Calculations on Cu2CdGeTeS3 [Cm] with r2SCAN yield an energy above hull (E_hull) of 41 meV atom⁻¹, an E_coh of 3.40 eV/atom, a density of 5.11 g/cm3 and a DFT+SOC formation energy of -0.414 eV/atom.
With r2SCAN, we obtain for GePN3 [P2_1] an elastic constant C11 of 198 GPa, an elastic constant C12 of 26.1 GPa, an elastic constant C13 of 61.0 GPa, an elastic constant C22 of 320 GPa, an elastic constant C23 of 54.8 GPa and an elastic constant C33 of 317 GPa.
Calculations on Cs2RbV3F12 [P-1] with r²SCAN+U yield a single-axis rms displacement u_rms (Cs, 298 K) of 0.164 Å, a single-axis rms displacement u_rms (Rb, 298 K) of 0.131 Å, a single-axis rms displacement u_rms (V, 298 K) of 0.096 Å and a single-axis rms displacement u_rms (F, 298 K) of 0.150 Å.
With PBEsol+U, we obtain for NbVO4 [I41md] an ion-clamped dielectric constant of 7.93, an ionic contribution to the dielectric constant of 119, an index of refraction of 2.82, a Δn of 0.089, an electronic zero-frequency reflectivity R(0) of 0.226 and an electronic part of the polarisability (α_el) of 11.0 Å³ per formula unit.
With r²SCAN+U, we obtain for InGa2MoO6 [C2/c] (at 600 K) a lattice thermal conductivity (κ_l) along [100] of 7.7 W/m·K, a LTC along the b-axis of 9.2 W/m·K and a lattice thermal conductivity κ_l in the c direction of 12 W/m·K.
With r2SCAN, we obtain for the (100) facet of FeCo3Ga2 [P4/mmm] (a half-occupied layer of FeGa2 termination above 3 Co) a magnetization integrated within the sphere around each topmost Fe atom of 3.11 Bohr magnetons.
With r²SCAN+rVV10 with HSE06 band edges, we obtain for a phosphorene/SnSe2 van der Waals heterostructure (remark: unreliable, as it has next to no gap) a ΔE_c (phosphorene relative to SnSe2) of 1.07 eV.
Calculations on Cu2InAlS2TeSe [P1] (2:2 superlattice) with r2SCAN yield a formation energy of -0.6 eV/atom.